RbSc(SeO3)2 (P63mc)
functional: r²SCAN, harmonic
ratio of the lowest phonon gap's upper edge to its lower (1 if there is no gap) by r2SCAN: 1.05
zero-point energy by r2SCAN: 61.8 meV per atom
vibrational entropy at 298 K by r2SCAN: 249 J/(mol K)

Eu2ZnVO2Se2 (P3m1)
functional: r²SCAN
energy above hull: 238 meV/atom
cohesive energy: 4.66 eV/atom
states at Fermi level: 0.37 per eV per atom
unenhanced Sommerfeld coefficient: 6.96 mJ/(mol K²)
density: 6.33 g/cm³

V5W2Fe (I4/mmm)
functional: r²SCAN
energy above hull: 37 meV/atom
cohesive energy: 5.54 eV/atom
states at Fermi level: 0.71 per eV per atom
unenhanced Sommerfeld coefficient: 13.28 mJ/(mol K²)
density: 10.26 g/cm³
formation energy with spin-orbit coupling: -0.041 eV/atom

Mo6SnGe (Pm-3)
functional: GGA-PBEsol
mean linear thermal expansion coefficient at 300 K: 6.481 10⁻⁶/K
mean Grüneisen parameter at 300 K: 1.886
heat capacity at constant pressure at 300 K: 190.56 J/(mol K)
entropy at 298.15 K: 237.12 J/(mol K)

WTeSe (C2/m)
functional: r²SCAN+rVV10
energy above hull: 16 meV/atom
cohesive energy: 4.88 eV/atom
states at Fermi level: 0.23 per eV per atom
unenhanced Sommerfeld coefficient: 1.62 mJ/(mol K²)
density: 9.03 g/cm³
formation energy with spin-orbit coupling: -0.330 eV/atom

BaPd2In5 (Immm)
functional: r²SCAN
energy above hull: 0.0 meV/atom
cohesive energy: 3.37 eV/atom
states at Fermi level: 0.29 per eV per atom
unenhanced Sommerfeld coefficient: 5.52 mJ/(mol K²)
density: 7.84 g/cm³

Re2CoGa (F-43m), on the lattice of Mn2CoGa
functional: PBEsol+DMFT
electronic heat capacity coefficient γ: 24.068 mJ/(mol K²)

Co2AsTe2 (P63/mmc), sheet, N = 3 layers
functional: PBEsol+DMFT
electronic heat capacity coefficient γ: 7.345 mJ/(mol K²)

GaAl5P6 (Pmm2)
functional: GGA-PBEsol
lowest optical phonon at the zone centre (negative if imaginary): 80.11 cm⁻¹
mean linear thermal expansion coefficient at 300 K: 2.888 10⁻⁶/K
mean Grüneisen parameter at 300 K: 0.443
heat capacity at constant pressure at 300 K: 250.2 J/(mol K)
entropy at 298.15 K: 269.4 J/(mol K)

Sr2PdCuAl4 (Amm2)
functional: r²SCAN
energy above hull: 1 meV/atom
cohesive energy: 3.74 eV/atom
states at Fermi level: 0.44 per eV per atom
unenhanced Sommerfeld coefficient: 8.24 mJ/(mol K²)
density: 4.26 g/cm³

matlockite-type BaIF (P4/nmm)
functional: r²SCAN+rVV10
vibrational entropy (50 K): 21.6 J/(mol K)
vibrational entropy (100 K): 53.1 J/(mol K)
vibrational entropy (200 K): 96.9 J/(mol K)
vibrational entropy (298 K): 125.1 J/(mol K)
vibrational entropy (600 K): 176.1 J/(mol K)
vibrational entropy (1000 K): 214.2 J/(mol K)

Ni2PtSe4 (Fd-3m)
functional: r²SCAN
energy above hull: 73 meV/atom
cohesive energy: 3.91 eV/atom
states at Fermi level: 0.48 per eV per atom
unenhanced Sommerfeld coefficient: 7.91 mJ/(mol K²)
density: 8.01 g/cm³
formation energy with spin-orbit coupling: -0.313 eV/atom

a-Ge–Sb–Te–Se (28 at.% Ge, 16 at.% Sb, 29 at.% Te and 27 at.% Se)
functional: r²SCAN+rVV10
remark: a learned potential made the glass
vibrational entropy at 300 K: 5.39 k_B per atom
zero-point energy: 22.1 meV/atom

Fe3IrPt2 (P4/mmm)
functional: r²SCAN
energy above hull: 1 meV/atom
cohesive energy: 5.71 eV/atom
states at Fermi level: 0.52 per eV per atom
unenhanced Sommerfeld coefficient: 7.38 mJ/(mol K²)
density: 15.14 g/cm³
formation energy with spin-orbit coupling: -0.281 eV/atom

Ba3Au4Zn7 (C2/m)
functional: r²SCAN
energy above hull: 64 meV/atom
cohesive energy: 2.58 eV/atom
states at Fermi level: 0.44 per eV per atom
unenhanced Sommerfeld coefficient: 14.4 mJ/(mol K²)
density: 8.71 g/cm³
formation energy with spin-orbit coupling: -0.435 eV/atom

Mo6SnPt (Pm-3)
functional: GGA-PBEsol
mean linear thermal expansion coefficient at 300 K: 5.933 10⁻⁶/K
mean Grüneisen parameter at 300 K: 1.899
heat capacity at constant pressure at 300 K: 188.48 J/(mol K)
entropy at 298.15 K: 244.40 J/(mol K)

Zr2TaRh (P4/mmm)
functional: PBEsol+DMFT
electronic heat capacity coefficient γ: 8.556 mJ/(mol K²)

SrCuBr4 (I4/mcm)
functional: PBEsol+DMFT
electronic heat capacity coefficient γ: 11.202 mJ/(mol K²)

Mo2IrCo5 (Amm2)
functional: PBEsol+DMFT
electronic heat capacity coefficient γ: 36.136 mJ/(mol K²)

CuNi5Zn2 (I4/mmm)
functional: PBEsol+DMFT
electronic heat capacity coefficient γ: 42.808 mJ/(mol K²)

Sr5(AsO4)3Cl (P63/m)
functional: r²SCAN
vibrational entropy (50 K): 52 J/(mol K)
vibrational entropy (100 K): 168 J/(mol K)
vibrational entropy (200 K): 368 J/(mol K)
vibrational entropy (298 K): 519 J/(mol K)
vibrational entropy (600 K): 836 J/(mol K)
vibrational entropy (1000 K): 1090 J/(mol K)

Lu3Co2Zn (P4/mmm), in the unit cell of Y3Co2Zn
functional: PBEsol+DMFT
electronic heat capacity coefficient γ: 20.376 mJ/(mol K²)

CrB-type NbB (Cmcm)
functional: r²SCAN
vibrational entropy (50 K): 0.6 J/(mol K)
vibrational entropy (100 K): 4.8 J/(mol K)
vibrational entropy (200 K): 18.2 J/(mol K)
vibrational entropy (298 K): 31.0 J/(mol K)
vibrational entropy (600 K): 60.2 J/(mol K)
vibrational entropy (1000 K): 84.4 J/(mol K)
observed: standard entropy = 8.91 cal/(mol K) (298 K)

BaSr2RuSb2O6 (P3m1), +3% biaxial strain in (0001), no Poisson relaxation
functional: PBEsol+DMFT
electronic heat capacity coefficient γ: 8.28 mJ/(mol K²)